{"compound": "CrAu4", "space_group": "I4/m", "method": "r2SCAN", "shear modulus [GPa]": 38, "tensile modulus [GPa]": 104}
{"compound": "beta-lithium orthotantalate", "system": "ruthenium-on-tantalum substitution, sublattice concentration 1/4", "method": "optB88-vdW", "calculated electronic gap between occupied and empty levels [eV]": 0.968}
{"compound": "KBa2BiO5", "space_group": "Immm", "system": "-1.5% biaxial strain in the (010) plane", "method": "r2SCAN", "remark": "doubtful", "harmonic average of the effective mass of holes over crystal directions [m0]": 1.832}
{"compound": "orthorhombic Ru₂Pt₄CoCu", "space_group": "C222, no. 21", "method": "PBEsol", "bulk modulus B0 [GPa]": 274}
{"compound": "NiVO4", "space_group": "C2/c", "method": "r2SCAN", "bulk modulus B0 [GPa]": 98}
{"compound": "monoclinic NaGe₆As₆", "space_group": "C2/m, no. 12", "method": "r2SCAN", "C44 [GPa]": 9.8, "C55 [GPa]": 15.0, "C66 [GPa]": 19.1, "C15 [GPa]": -1.2, "C25 [GPa]": -6.3, "C35 [GPa]": 3.6}
{"compound": "trigonal Mg₂Al₂S₅", "space_group": "P3̄m1, no. 164", "method": "r2SCAN+rVV10", "vibrational free energy F_vib at T = 50 K [meV/atom]": 49, "vibrational free energy F_vib at T = 100 K [meV/atom]": 47, "vibrational free energy F_vib at T = 200 K [meV/atom]": 36, "vibrational free energy F_vib at T = 298 K [meV/atom]": 16, "vibrational free energy F_vib at T = 600 K [meV/atom]": -85, "vibrational free energy F_vib at T = 1000 K [meV/atom]": -278}
{"compound": "α-calcium silicon nitride", "system": "phosphorus-on-silicon substitution, Wyckoff 8c, x = 0.23, y = 0.52, z = 0.81", "method": "r2SCAN with HSE06 band edges", "remark": "further charges may be stable", "trap level Et − Ev (+/-) [eV]": 4.04, "trap depth Ec − Et (+/-) [eV]": 0.71}
{"compound": "MnAl2O4", "space_group": "Imma", "method": "r2SCAN+U", "averaged Mn self-IFC [N/m]": 213, "averaged Al self-IFC [N/m]": 313, "averaged O self-IFC [N/m]": 243}
{"compound": "monoclinic Cs₂VH₄F₁₀", "space_group": "P2₁/c, no. 14", "method": "r2SCAN+U", "ΔEf [eV atom⁻¹]": -2.49}
{"compound": "hexagonal UAuSi", "space_group": "P6̄m2, no. 187", "method": "r2SCAN", "net spin moment [μB/atom]": 0.00}
{"compound": "monoclinic triamminetrichlororhodium(III)", "space_group": "P2₁/m, no. 11", "method": "r2SCAN+rVV10", "3p-projected electron count per Cl site in the occupied bands": 5.5, "centre of gravity of the occupied Cl 3p states with respect to the top of the valence band [eV]": -2.13}
{"compound": "rhombohedral YHf₂Fe₉", "space_group": "R3̄m, no. 166", "method": "r2SCAN", "partial DOS of Y 4d states at EF per eV and Y atom": 0.32, "partial DOS of Hf 5d states at EF per eV and Hf atom": 0.34, "partial DOS of Fe 3d states at EF per eV and Fe atom": 0.36}
{"compound": "orthorhombic Nb₂WCo₅Ni₄", "space_group": "Pmm2, no. 25", "method": "r2SCAN", "remark": "doubtful: it includes the strain energy of another functional's geometry", "ΔEf [eV atom⁻¹]": -0.05}
{"compound": "Ag2S", "space_group": "P212121", "system": "electrons", "method": "r2SCAN+SOC", "remark": "The undoped crystal's own electrons and holes change the coefficient by 10 μV/K or more up to 10¹⁹ per cm³ at 300 K, up to 10¹⁹ at 600 K and up to 10²⁰ at 900 K, and the second set's often at heavier doping and lower temperature too. Those values hang on the overlap, and on giving electrons and holes the same relaxation time. r2SCAN can close a real gap. HSE06 gives these bands a gap of 0.11 eV", "thermoelectric power at 600 K and a carrier density of 1e+18 cm⁻³ [uV/K]": -55, "thermoelectric power at 600 K and a carrier density of 1e+19 cm⁻³ [uV/K]": -65, "thermoelectric power at 600 K and a carrier density of 1e+20 cm⁻³ [uV/K]": -76}
{"compound": "FeRu2Ir", "space_group": "Pnma", "system": "99Ru Mössbauer spectrum", "method": "r2SCAN", "⟨δ⟩ relative to Ru metal [mm/s]": -0.06}